First-principles data

At the r2SCAN+rVV10 level, Ba₂BiInSe₅ (Cmc2₁) shows an E_form of -1.45 eV atom⁻¹.

At the Meep, on r2SCAN+rVV10 with the gap of HSE06 level, Ge3Se2S (Pnma) shows a wire grid polarizer contrast ratio at 365 nm of 36.0 dB and a wire-grid transmittance T at λ = 365 nm of 60 %.

At the DFT-r2SCAN level, Ca2Pd4GeP3 (P-4m2) shows a Drude plasma energy ħΩ_p of 4.37 eV, a r.m.s. Fermi speed of 5.19 ×10⁵ m/s, a ρ0 × λ of 14.1 ×10⁻¹⁶ Ω m², a lowest Drude plasma frequency of 4.10 eV, a Drude plasma energy (maximum over directions) of 4.49 eV and a resistivity–mean free path product along the best axis of 13.0 ×10⁻¹⁶ Ω m².

At the DFT-r2SCAN level, YZr₅N₆ (C2/m) (remark: metallic, and in good metals electrons carry most of the heat) shows a bulk/shear modulus ratio of 1.59, a vl of 8.04 km/s, a speed of sound (transverse waves) of 4.70 km/s, an average elastic wave velocity vm of 5.21 km/s, a ΘD of 671 K and a minimum phonon thermal conductivity of 1.8 W/mK.

According to rMS-RPBEl, potassium dichloroiodate (KICl₂) (R3̄m) (on the lattice of RbICl2) has a calculated VBM–CBM gap of 2.77 eV.

At the DFT-r2SCAN level, Ir₂SnP (P2₁/c) shows a compression modulus of 115 GPa.

According to DFT-r2SCAN, La5Pd2Al (I4/mcm) has an optical reflectivity R at 450 nm of 53 %, an optical reflectivity R at 550 nm of 62 %, an optical reflectivity R at 633 nm of 63 % and an optical reflectivity R at 650 nm of 63 %.

According to DFT-r2SCAN, Cr₂NiPt₅ (Pbam) has a Fermi-level DOS including spin-orbit effects of 0.84 per eV per atom and a cohesive energy including spin-orbit coupling of 4.96 eV atom⁻¹.

At the a search for hops corrected in HSE06 (with a learned potential, which alone relaxed some or all structures) level, nickel niobate (NiNb₂O₆) (Pbcn) shows a HSE06 migration barrier of interstitial Cu along the lowest-energy path of 0.122 eV.

According to r2SCAN+rVV10, MgMnTe₂ (P4̄m2) has an elastic tensor component C11 of 60.1 GPa, an elastic tensor component C12 of 25.7 GPa, an elastic tensor component C13 of 35.5 GPa, an elastic tensor component C33 of 50.7 GPa, an elastic tensor component C44 of 17.3 GPa and an elastic tensor component C66 of 7.8 GPa.

At the r2SCAN+U level, KNaCuP₂O₇ (P2₁/c) shows a 2p orbital population per O atom (occupied states) of 5.1 and an occupied O 2p band centre relative to the VBM of -2.79 eV.

According to HSE06 + SOC, holes in ScAl3C3 (P63/mmc) has a Seebeck coefficient S at T = 600 K and doping concentration 1e+18 cm⁻³ of 500 μV K⁻¹, a Seebeck coefficient S at T = 600 K and doping concentration 1e+19 cm⁻³ of 307 μV K⁻¹ and a Seebeck coefficient S at T = 600 K and doping concentration 1e+20 cm⁻³ of 131 μV K⁻¹.

According to DFT-r2SCAN, PrFe₄B₄ (P4₂/n) has a shear modulus μ of 110 GPa, a Young's modulus of 268 GPa, a transverse contraction ratio of 0.21, a crystallographic density Dx of 6.86 g/cc, a bulk modulus of elasticity of 156 GPa and an elastic anisotropy (universal index) of 0.24.

According to r2SCAN+rVV10, Cs2LiNi3RhTe6 (R-3m) has an E_form of -0.57 eV atom⁻¹.

According to DFT-r2SCAN, CuCmOS (P4/nmm) has an E_above_hull of 4 meV atom⁻¹, an energy of cohesion of 5.49 eV atom⁻¹, a crystallographic density Dx of 9.40 g/cc, a net magnetic moment of 0.00 μB per formula unit and an energy of formation including the spin-orbit interaction of -2.103 eV atom⁻¹.

According to DFT-r2SCAN, GaAlGe (F4̄3m) has an Al–Ge nearest-neighbor distance of 2.68 Å and a Ga–Al nearest-neighbor distance of 2.68 Å.

At the DFT-HSE06 level, a substitutional iron impurity at the gallium site (Fe_Ga) in Ga–O glass (40 at.% Ga and 60 at.% O) (mean over sites) (remark: this method missed its lab check; a learned potential made the glass; often inside a band) shows a vertical level position in the gap measured from EV, charge change 0 to +1 of -0.21 eV, an E_CBM − ε_vert(0→+1) of 3.97 eV, a vertical level position in the gap measured from EV, charge change 0 to -1 of 4.32 eV and an E_CBM − ε_vert(0→-1) of -0.59 eV.

According to r2SCAN+rVV10, K₂P₂S₆ (Immm) has an elastic tensor component C11 of 51.2 GPa, an elastic tensor component C12 of 5.0 GPa, an elastic tensor component C13 of 5.4 GPa, an elastic tensor component C22 of 22.1 GPa, an elastic tensor component C23 of 11.1 GPa and an elastic tensor component C33 of 39.7 GPa.

According to DFT-HSE06, Rb₂CuFe(CN)₆ (I4/mmm) has a calculated direct gap Eg^dir of 3.68 eV.

At the DFT-r2SCAN level, LaPt₃AuB (P6/mmm) shows an EFG asymmetry parameter η at the B site of 0.00.

At the DFT-r2SCAN level, CoNi8Cu2 (C2/m) (remark: metallic, and in good metals electrons carry most of the heat) shows a bulk/shear modulus ratio of 2.23, a vl of 5.98 km/s, a speed of sound (transverse waves) of 3.17 km/s, an average elastic wave velocity vm of 3.54 km/s, a ΘD of 478 K and a minimum phonon thermal conductivity of 1.4 W/mK.

At the r2SCAN + SOC level, TiCo2Au (P4/mmm) shows a magnetocrystalline anisotropy constant of -1.53 MJ/m³, a magneto-crystalline anisotropy energy E_MCA of -0.17 meV per magnetic atom and a spin contribution to the magnetization of 0.23 T.

According to DFT-HSE06, an aluminum monovacancy (V_Al) in monoclinic GaAlO₃ (remark: further charges may be stable) has a triple acceptor level (-2/-3) above Ev of 2.16 eV and a triple acceptor level (-2/-3) below Ec of 3.03 eV.

At the DFT-HSE06 level, MgNiAgIn (F4̄3m) shows a lowest zone-center optical phonon frequency (negative if imaginary) of 94.50 cm⁻¹.